{"compound": "cubic RhSi", "space_group": "P213", "system": "mobile holes (h⁺)", "method": "r2SCAN + SOC", "remark": "The undoped crystal's own electrons and holes change the coefficient by 10 μV/K or more up to 10²¹ per cm³ at 300 K, up to 10²¹ at 600 K and up to 10²¹ at 900 K, and the second set's often at heavier doping and lower temperature too. Those values hang on the overlap, and on giving electrons and holes the same relaxation time. HSE06 gives these bands no gap", "thermopower at 900 K for a doping level of 1e+18 cm⁻³ [uV/K]": 22, "thermopower at 900 K for a doping level of 1e+19 cm⁻³ [uV/K]": 22, "thermopower at 900 K for a doping level of 1e+20 cm⁻³ [uV/K]": 27, "thermopower at 900 K for a doping level of 1e+21 cm⁻³ [uV/K]": 63}
{"compound": "tetragonal ZnGa2", "space_group": "I4/mmm", "method": "DFT (r2SCAN)", "worst-axis resistivity scaling figure of merit ρ0 × λ [×10⁻¹⁶ Ω m²]": 5.84}
{"compound": "rhombohedral ZrTe2", "space_group": "R-3m", "system": "+2.4% axial strain along [11-20] at fixed cross-section", "method": "HSEsol+SOC", "density of states within about 0.2 eV of the Fermi energy [states/eV per atom]": 0.165, "average electron speed at the Fermi level [10⁵ m/s]": 4.522}
{"compound": "SrCaTe4", "space_group": "P4/nbm", "method": "MS0", "heat of formation [eV per atom]": -1.20}
{"compound": "cubic Rb2Sr2(CO3)3", "space_group": "I213", "method": "DFT (r2SCAN)", "first-neighbor distance r(C–O) [Å]": 1.28, "first-neighbor distance r(Sr–O) [Å]": 2.58, "first-neighbor distance r(Rb–O) [Å]": 2.89}
{"compound": "Ti2VSi3", "space_group": "Amm2", "system": "(010) surface, 7.5 Å film", "method": "DFT (LDA)", "density of states within about 0.2 eV of the Fermi energy [states/eV per atom]": 0.746}
{"compound": "Rb2NaKH4", "space_group": "Cmmm", "method": "hybrid DFT (HSE06)", "lowest optical phonon frequency at Γ (imaginary shown as negative) [cm-1]": -96.44}
{"compound": "monoclinic C3H10NO3P", "space_group": "P21", "method": "hybrid DFT (HSE06)", "computed bandgap energy [eV]": 7.47}
{"compound": "CdZnO2", "space_group": "Pmn21", "system": "holes", "method": "r2SCAN + SOC", "remark": "The undoped crystal's own electrons and holes change the coefficient by 10 μV/K or more up to 10¹⁹ per cm³ at 600 K and up to 10²⁰ at 900 K, and the second set's often at heavier doping and lower temperature too. Those values, of which some even have their sign reversed, hang on the gap, and on giving electrons and holes the same relaxation time. r2SCAN usually makes a gap too narrow. HSE06 gives these bands a gap of 1.47 eV", "thermopower at 600 K for a doping level of 1e+18 cm⁻³ [uV/K]": -168, "thermopower at 600 K for a doping level of 1e+19 cm⁻³ [uV/K]": 450, "thermopower at 600 K for a doping level of 1e+20 cm⁻³ [uV/K]": 357, "thermopower at 600 K for a doping level of 1e+21 cm⁻³ [uV/K]": 175}
{"compound": "CuCoS2", "space_group": "R-3m", "system": "(11-20) surface, 11.6 Å film", "method": "DFT (r2SCAN)", "surface electron affinity [eV]": 5.25}
{"compound": "rhombohedral CaSi(BO3)2", "space_group": "R-3", "system": "B-on-Si antisite defect, under the most favorable growth conditions for the defect", "method": "r2SCAN with HSE06 band edges", "remark": "further charges may be stable", "formation energy with the Fermi level at midgap [eV]": 2.05}
{"compound": "argyrodite Ag7PS6", "system": "Cd substituting for Ag, 12b (0.02, 0.35, 0.32)", "method": "hybrid DFT (HSE06)", "remark": "further charges may be stable", "transition level (1+/1-) above Ev [eV]": 1.95, "transition level (1+/1-) below Ec [eV]": 0.01}